First-principles data

Ge2SbP3 in Pnma (temperature: 300, bands: hse06, carriers: holes, doping: 19) was studied in perturbation theory (r2SCAN), where its ion-clamped dielectric constant passed to AMSET equals 9.7.